First-principles data

Q: What does r2SCAN with HSE06 band edges give for a vanadium vacancy defect (Va_V) in BaV8O21 [P-1] (site 2i at 0.46 0.18 0.08, in the growth that favours it most) (remark: further charges may be stable)?
A: The formation energy with the Fermi level at midgap is 4.68 eV.

Q: What does r2SCAN with HSE06 band edges give for Ga vacancy in Ag2InGaO4 [P-3m1] (in equilibrium with the phases into which the crystal would decompose) (remark: further charges may be stable)?
A: The formation energy with the Fermi level at midgap is 4.49 eV.

Task: estimate the r2SCAN with HSE06 band edges result for substitutional molybdenum on the titanium site (MoTi) in lead zirconate titanate 50/50 [R3m] (in the growth that favours it most).
Answer: formation energy with the Fermi level at midgap -0.17 eV

Q: What does r2SCAN+rVV10 with HSE06 band edges give for substitutional nitrogen on the selenium site (NSe) in Ag2In2TeSe3 [C2] (site 2b at 0 0.76 0.5, in the growth that favours it most)?
A: The formation energy with the Fermi level at midgap is 3.24 eV.

Task: estimate the r2SCAN with HSE06 band edges result for a native zirconium interstitial (Zr_i) in orthorhombic perovskite calcium zirconium sulfide (in the growth that favours it most) (remark: further charges may be stable).
Answer: formation energy with the Fermi level at midgap 0.24 eV

Q: What does r2SCAN with HSE06 band edges give for a native lithium interstitial (Li_i) in ilmenite LN (in the growth that favours it most) (remark: further charges may be stable)?
A: The formation energy with the Fermi level at midgap is -0.80 eV.

Task: estimate the r2SCAN with HSE06 band edges result for substitutional nickel on the copper site (NiCu) in Ag2CuAsO4 [P1] (in the growth that favours it most) (remark: further charges may be stable).
Answer: formation energy with the Fermi level at midgap 0.61 eV

Task: estimate the r2SCAN with HSE06 band edges result for an aluminum-on-selenium antisite defect (AlSe) in chalcopyrite copper aluminium diselenide (in the growth that favours it most).
Answer: formation energy with the Fermi level at midgap 4.32 eV